DFT results

MS-B86bl run on BeMg3Te4 (I-42m) finished: unit cell volume = 502.9 Å³, number of formula units Z = 2
GFN1-xTB (tight binding) run on GaAlP2 (P3m1) finished: unit cell volume (8 atoms) = 175.5 Å³
MACE-MPA-0 (machine-learned potential) run on HgSbTe2 (P-6m2) finished: volume of the unit cell (Z = 1) = 153.0 Å³
r2SCAN run on Li6MgSn2 (Pnnm) finished: unit cell volume (18 atoms) = 321.7 Å³
PBE run on Sr2HfNbO6 (P4/mmm) finished: unit cell volume = 138.0 Å³, number of atoms in the cell = 10
PBEsol run on HfWRu2 (Pmmm) finished: volume of the unit cell = 62.21 Å³, number of formula units Z = 1, volume per atom = 15.55 Å³
optB88-vdW run on zinc-blende ZnTe finished: unit cell volume = 239.8 Å³, number of formula units Z = 4, volume per atom = 29.97 Å³
PET-OMat-S (machine-learned potential) run on Ag2Au3Bi (R32) finished: volume of the conventional unit cell (hexagonal axes) = 358.7 Å³, number of atoms in the cell = 18, volume per atom = 19.93 Å³